1. monoclinic O₅SeU (P2₁/m, monoclinic), p-type transport: r2SCAN+SOC peak relaxation-time-normalized power factor at room temperature 8.3 ×10¹⁰ W/(m K² s), peak relaxation-time-normalized power factor at 600 K 15 ×10¹⁰ W/(m K² s), peak relaxation-time-normalized power factor at 900 K 20 ×10¹⁰ W/(m K² s)
2. K2CuBr3 (Pnma): HSE06 optical permittivity ε_opt 2.99, refraction index 1.73, linear birefringence 0.045, sub-bandgap reflectance 0.071, high-frequency polarizability α∞ 16.5 Å³ per formula unit
3. monoclinic CsHMoO₉P₂ (P2₁/c, monoclinic): r2SCAN+SOC magnitude of the valence-band spin splitting 0.00 meV, spin-splitting parameter α of the valence band 0.00 eV Å, spin splitting of the conduction band 0.00 meV, k-linear conduction-band spin-splitting coefficient 0.00 eV Å
4. orthorhombic HgRb₂Se₂ (Ibam, orthorhombic): r2SCAN+rVV10 elastic modulus c11 34.6 GPa, elastic modulus c12 18.3 GPa, elastic modulus c13 15.6 GPa, elastic modulus c22 40.8 GPa, elastic modulus c23 11.0 GPa, elastic modulus c33 34.3 GPa
5. tetragonal Ba₂CuPt₄Sn₃ (P-4m2, tetragonal): r²SCAN barium 5d density of states at the Fermi energy per eV per barium atom 0.49, platinum 5d density of states at the Fermi energy per eV per platinum atom 0.31, copper 3d density of states at the Fermi energy per eV per copper atom 0.14, tin 5s density of states at the Fermi energy per eV per tin atom 0.056, tin 5p density of states at the Fermi energy per eV per tin atom 0.62
6. alpha-SeTi₂(100) surface, Se-terminated, with TiSe beneath: r²SCAN specific surface energy 1.14 J m⁻²
7. ZnRhF6 (R-3), (01-12) surface, ending in F over 2 F: r²SCAN mean in-plane tensile surface stress 0.5 N/m
8. orthorhombic Ni₅Si (Cmmm, orthorhombic): r²SCAN rms vibrational amplitude of Ni in the a direction at 298 K 0.067 Å, rms displacement u_rms of Ni along [010] at T = 298 K 0.067 Å, rms vibrational amplitude of nickel in the c direction at 298 K 0.066 Å, rms vibrational amplitude of Si in the a direction at 298 K 0.070 Å, rms displacement u_rms of Si along [010] at T = 298 K 0.073 Å, rms vibrational amplitude of silicon in the c direction at 298 K 0.070 Å
9. Ti3Ga5 (Cmcm): r²SCAN density of states at the Fermi level 0.45 per eV per atom
10. tetragonal Ag₂F₈Sr (I422, tetragonal): r²SCAN me* (DOS) 7.8 m₀, effective conduction band density of states (300 K) 5.5e+20 cm^-3, energy separation to the next conduction band 0.07 eV, hole effective mass 3.9 m₀, hole density-of-states effective mass 4.0 m₀, effective DOS Nv (T = 300 K) 2e+20 cm^-3
11. orthorhombic Cd₂MgS₃ (Imm2, orthorhombic), indium-for-cadmium substitution, under the most favorable growth conditions for the defect: r2SCAN with HSE06 band edges (remark: further charges may be stable) formation energy E_f of the defect with charge +1 for a Fermi level at the top of the valence band -1.88 eV, formation energy E_f of the defect with charge -1 for a Fermi level at the top of the valence band 4.15 eV
12. hexagonal InNiY (P-62m, hexagonal): r²SCAN temperature coefficient of resistance (TCR) at room temperature 0.35 % per K, resistivity ρ at T = 77 K 8.6 μΩ·cm, ρ_wire (8 nm, 300 K, best of three axes) 31 μΩ·cm, current-weighted electron mean free path at room temperature 3.8 nm, Drude scattering time τ at room temperature 7.3 fs, electronic thermal conductivity κe at room temperature estimated using the Wiedemann-Franz law 16 W/m·K